AuCu3-type YSn₃; PET-OMat-S (machine-learned potential); volume of the unit cell (Z = 1) 105.5 Å³; volume per atom 26.36 Å³
Fe₇NiN₂ (Fm3̄m); DFT (r2SCAN); unit-cell volume (Z = 4) 431.2 Å³
WSe2 (P-6m2); r2SCAN+D4; cell volume V (3 atoms) 68.07 Å³
Sc₆Fe₁₆Ga₇Sb (I4/mmm); DFT (r2SCAN); unit cell volume 903.6 Å³; number of atoms in the cell 60
Ba4PbTe5 (I4/mmm); vdW-DF2; cell volume (Z = 2) 909.0 Å³
PdTe2 (Pa-3); DFT-PBE; volume of the conventional unit cell (12 atoms) 298.9 Å³
Li₆TeS₂ (P3̄m1); HSE06+D3; volume of the conventional unit cell (Z = 1) 145.6 Å³; volume per atom 16.18 Å³
V₂W₃ (C2/m); PET-OMat-S (machine-learned potential); cell volume V 151.0 Å³; number of formula units Z 2; volume per atom 15.10 Å³
V₂Mo₂Ge₃Si₅ (Amm2); MACE-MPA-0 (machine-learned potential); unit cell volume (24 atoms) 330.6 Å³
Pb2SeS3 (Cmmm); DFT-PBEsol; volume of the conventional unit cell 570.5 Å³; number of formula units Z 4
In2AlP2Sb (I4mm); SevenNet-0 (machine-learned potential); unit-cell volume 286.2 Å³; number of atoms in the cell 12
KLiPt₃ (P6̄m2); DFT-PBE; unit cell volume (Z = 1) 106.4 Å³
Pb₄Se₃Te (Cmmm); MACE-MPA-0 (machine-learned potential); cell volume (16 atoms) 505.0 Å³
Ho2Ir5B2 (R-3m); DFT-PBE; volume of the conventional unit cell (hexagonal axes, Z = 6) 814.3 Å³
Pt2NiZn (I4/mmm); DFT (r2SCAN); volume of the unit cell 109.3 Å³; number of formula units Z 2
Au₂Cu₂InSn (I4mm); PET-MAD-S 1.6 (machine-learned potential); unit-cell volume (Z = 2) 215.4 Å³
Sn₇Ga₂O₆ (C2/m); DFT-PBEsol; cell volume V 529.1 Å³; number of formula units Z 2; volume per atom 17.64 Å³
TiO₂(B); PET-OMat-S (machine-learned potential); volume of the conventional unit cell 293.5 Å³; number of formula units Z 8
Pd₂In (Pnma); r2SCAN+rVV10; cell volume 195.2 Å³; number of formula units Z 4; volume per atom 16.27 Å³
ZrHfO₄ (Cmmm); DFT-PBE; cell volume V 154.7 Å³; number of formula units Z 2
Dy3Ni6Al2 (Im-3m); DFT-PBE; cell volume V 703.6 Å³; number of formula units Z 4
LiBi₆Se₈ (R3̄); GFN1-xTB (tight binding); volume of the unit cell (hexagonal axes, 45 atoms) 1123 Å³
Ga₄AlN₅ (I4̄); MACE-MPA-0 (machine-learned potential); cell volume 229.4 Å³; number of atoms in the cell 20
W₃SO₁₂ (Pmmm); MACE-MPA-0 (machine-learned potential); cell volume (Z = 1) 208.4 Å³
K3Tb3HfS8 (R-3m); r2SCAN+rVV10; volume of the conventional unit cell (hexagonal axes, Z = 3) 1194 Å³
Zr3Zn (I4/mmm); DFT (r2SCAN); conventional cell volume (Z = 2) 164.5 Å³
RbMnCu3As2 (Pnma); r2SCAN+rVV10; unit cell volume (28 atoms) 534.8 Å³
Ca7CdNb16O32 (Cm); r2SCANh; conventional cell volume 1396 Å³; number of atoms in the cell 112; volume per atom 12.46 Å³
C₁₂H₁₄Br₂N₂O₄Zn (P1̄); r2SCAN+rVV10; cell volume V 746.2 Å³; number of formula units Z 2
CmZn₁₅GaGe₁₅As₂₄P₈ (P1); DFT (r2SCAN); cell volume (64 atoms) 1414 Å³
NaAgCuAuS₂ (Cc); hybrid DFT (HSE06); unit cell volume 502.6 Å³; number of atoms in the cell 24; volume per atom 20.94 Å³
LiTaO₂ (R3m); DFT (r2SCAN); volume of the conventional unit cell (hexagonal axes) 115.0 Å³; number of atoms in the cell 12